monoclinic Ag<sub>2</sub>ZnIn<sub>2</sub>S<sub>5</sub> (#8) was studied in r2SCAN + SOC (remark: The undoped crystal's own electrons and holes change the coefficient by 10 μV/K or more up to 10¹⁸ per cm³ at 600 K and up to 10¹⁹ at 900 K, and the second set's often at heavier doping and lower temperature too. Those values, of which some even have their sign reversed, hang on the gap, and on giving electrons and holes the same relaxation time. r2SCAN usually makes a gap too narrow. HSE06 gives these bands a gap of 1.25 eV), where its undoped conductivity over relaxation time (600 K) equals 0.015 ×10¹⁸ per Ω m s and its undoped conductivity over relaxation time (900 K) equals 0.16 ×10¹⁸ per Ω m s.
Within r2SCAN + SOC, orthorhombic LuTe<sub>3</sub> (#63) (remark: The undoped crystal's own electrons and holes change the coefficient by 10 μV/K or more up to 10²⁰ per cm³ at 300 K, up to 10²¹ at 600 K and up to 10²¹ at 900 K, and the second set's often at heavier doping and lower temperature too. Those values, of which some even have their sign reversed, hang on the overlap, and on giving electrons and holes the same relaxation time. r2SCAN can close a real gap) is found to have a undoped conductivity over relaxation time (a, 300 K) of 1000 ×10¹⁸ per Ω m s, a undoped conductivity over relaxation time (a, 600 K) of 1000 ×10¹⁸ per Ω m s, a undoped conductivity over relaxation time (a, 900 K) of 1000 ×10¹⁸ per Ω m s, a undoped conductivity over relaxation time (b, 300 K) of 4.1 ×10¹⁸ per Ω m s, a undoped conductivity over relaxation time (b, 600 K) of 4.3 ×10¹⁸ per Ω m s and a undoped conductivity over relaxation time (b, 900 K) of 4.5 ×10¹⁸ per Ω m s.
CdIn4As4Se (R3m) was studied in HSE06 + SOC, where its undoped conductivity over relaxation time (300 K) equals 0.0010 ×10¹⁸ per Ω m s, its undoped conductivity over relaxation time (600 K) equals 0.079 ×10¹⁸ per Ω m s and its undoped conductivity over relaxation time (900 K) equals 0.41 ×10¹⁸ per Ω m s.
Within HSE06 + SOC, Cd2TeSe (I-42d) is found to have a undoped conductivity over relaxation time (a, 900 K) of 0.0016 ×10¹⁸ per Ω m s and a undoped conductivity over relaxation time (c, 900 K) of 0.0017 ×10¹⁸ per Ω m s.
BaAuScSe3 (P21/m) was studied in r2SCAN + SOC (remark: The undoped crystal's own electrons and holes change the coefficient by 10 μV/K or more up to 10¹⁹ per cm³ at 600 K and up to 10²⁰ at 900 K, and the second set's often at heavier doping and lower temperature too. Those values, of which some even have their sign reversed, hang on the gap, and on giving electrons and holes the same relaxation time. r2SCAN usually makes a gap too narrow. HSE06 gives these bands a gap of 0.87 eV), where its undoped conductivity over relaxation time (best conducting, 300 K) equals 0.0022 ×10¹⁸ per Ω m s, its undoped conductivity over relaxation time (best conducting, 600 K) equals 0.23 ×10¹⁸ per Ω m s, its undoped conductivity over relaxation time (best conducting, 900 K) equals 1.3 ×10¹⁸ per Ω m s, its undoped conductivity over relaxation time (second, 300 K) equals 0.0010 ×10¹⁸ per Ω m s, its undoped conductivity over relaxation time (second, 600 K) equals 0.13 ×10¹⁸ per Ω m s and its undoped conductivity over relaxation time (second, 900 K) equals 0.76 ×10¹⁸ per Ω m s.
Within r2SCAN + SOC, tetragonal SrCaSb (#139) (remark: The undoped crystal's own electrons and holes change the coefficient by 10 μV/K or more up to 10¹⁸ per cm³ at 300 K, up to 10²⁰ at 600 K and up to 10²¹ at 900 K, and the second set's often at heavier doping and lower temperature too. Those values, of which some even have their sign reversed, hang on the gap, and on giving electrons and holes the same relaxation time. r2SCAN usually makes a gap too narrow) is found to have a undoped conductivity over relaxation time (a, 300 K) of 0.015 ×10¹⁸ per Ω m s, a undoped conductivity over relaxation time (a, 600 K) of 0.89 ×10¹⁸ per Ω m s, a undoped conductivity over relaxation time (a, 900 K) of 3.9 ×10¹⁸ per Ω m s, a undoped conductivity over relaxation time (c, 300 K) of 0.0074 ×10¹⁸ per Ω m s, a undoped conductivity over relaxation time (c, 600 K) of 0.40 ×10¹⁸ per Ω m s and a undoped conductivity over relaxation time (c, 900 K) of 1.7 ×10¹⁸ per Ω m s.
monoclinic CuGeSiP<sub>3</sub> (#8) was studied in r2SCAN + SOC (remark: The undoped crystal's own electrons and holes change the coefficient by 10 μV/K or more up to 10²⁰ per cm³ at 300 K, up to 10²⁰ at 600 K and up to 10²⁰ at 900 K, and the second set's often at heavier doping and lower temperature too. Those values, of which some even have their sign reversed, hang on the overlap, and on giving electrons and holes the same relaxation time. r2SCAN can close a real gap. HSE06 gives these bands a gap of 0.37 eV), where its undoped conductivity over relaxation time (300 K) equals 6.1 ×10¹⁸ per Ω m s, its undoped conductivity over relaxation time (600 K) equals 12 ×10¹⁸ per Ω m s and its undoped conductivity over relaxation time (900 K) equals 18 ×10¹⁸ per Ω m s.
Within HSE06 + SOC, stannite-type Ag<sub>2</sub>ZnSnS<sub>4</sub> is found to have a undoped conductivity over relaxation time (900 K) of 0.0017 ×10¹⁸ per Ω m s.
monoclinic BiGeTe<sub>3</sub> (#12) was studied in HSE06 + SOC, where its undoped conductivity over relaxation time (best conducting, 300 K) equals 12 ×10¹⁸ per Ω m s, its undoped conductivity over relaxation time (best conducting, 600 K) equals 34 ×10¹⁸ per Ω m s, its undoped conductivity over relaxation time (best conducting, 900 K) equals 60 ×10¹⁸ per Ω m s, its undoped conductivity over relaxation time (second, 300 K) equals 3.5 ×10¹⁸ per Ω m s, its undoped conductivity over relaxation time (second, 600 K) equals 8.6 ×10¹⁸ per Ω m s and its undoped conductivity over relaxation time (second, 900 K) equals 13 ×10¹⁸ per Ω m s.
Within r2SCAN + SOC, SrCaSi (Pnma) (remark: The undoped crystal's own electrons and holes change the coefficient by 10 μV/K or more up to 10¹⁸ per cm³ at 600 K and up to 10¹⁹ at 900 K, and the second set's often at heavier doping and lower temperature too. Those values, of which some even have their sign reversed, hang on the gap, and on giving electrons and holes the same relaxation time. r2SCAN usually makes a gap too narrow) is found to have a undoped conductivity over relaxation time (a, 600 K) of 0.0061 ×10¹⁸ per Ω m s, a undoped conductivity over relaxation time (a, 900 K) of 0.096 ×10¹⁸ per Ω m s, a undoped conductivity over relaxation time (b, 600 K) of 0.019 ×10¹⁸ per Ω m s, a undoped conductivity over relaxation time (b, 900 K) of 0.30 ×10¹⁸ per Ω m s, a undoped conductivity over relaxation time (c, 600 K) of 0.0041 ×10¹⁸ per Ω m s and a undoped conductivity over relaxation time (c, 900 K) of 0.074 ×10¹⁸ per Ω m s.
orthorhombic SrAu<sub>2</sub>P<sub>4</sub> (#70) was studied in HSE06 + SOC, where its undoped conductivity over relaxation time (a, 300 K) equals 0.0014 ×10¹⁸ per Ω m s, its undoped conductivity over relaxation time (a, 600 K) equals 0.27 ×10¹⁸ per Ω m s, its undoped conductivity over relaxation time (a, 900 K) equals 2.0 ×10¹⁸ per Ω m s, its undoped conductivity over relaxation time (b, 300 K) equals 0.00078 ×10¹⁸ per Ω m s, its undoped conductivity over relaxation time (b, 600 K) equals 0.17 ×10¹⁸ per Ω m s and its undoped conductivity over relaxation time (b, 900 K) equals 1.3 ×10¹⁸ per Ω m s.
rhombohedral HgP<sub>2</sub> (#160) was studied in r2SCAN + SOC (remark: The undoped crystal's own electrons and holes change the coefficient by 10 μV/K or more up to 10¹⁸ per cm³ at 600 K and up to 10¹⁹ at 900 K, and the second set's often at heavier doping and lower temperature too. Those values, of which some even have their sign reversed, hang on the gap, and on giving electrons and holes the same relaxation time. r2SCAN usually makes a gap too narrow. HSE06 gives these bands a gap of 0.66 eV), where its undoped conductivity over relaxation time (600 K) equals 0.067 ×10¹⁸ per Ω m s and its undoped conductivity over relaxation time (900 K) equals 1.0 ×10¹⁸ per Ω m s.